First-principles data

triclinic MgGaAlTeSe<sub>3</sub> (space group P1), at 300 K / r2SCAN+rVV10 / median mean free path of heat carriers 92 nm / median group velocity of heat-carrying phonons 2.2 km s⁻¹ / median lifetime of heat-carrying phonons 39 ps
Er<sub>2</sub>Mn<sub>2</sub>O<sub>7</sub> pyrochlore, at 600 K / r2SCAN+U / median mean free path of heat carriers 20 nm / median group velocity of heat-carrying phonons 3.5 km s⁻¹ / median lifetime of heat-carrying phonons 5.6 ps